Simulation summary

Ba3BiSnO4 (space group P4mm) by r²SCAN -> total spin moment 0.00 μB per formula unit
orthorhombic Fe2PtPd (space group Pmmm) by optB88-vdW (remark: another spin order may be lower) -> total spin moment 6.64 μB per formula unit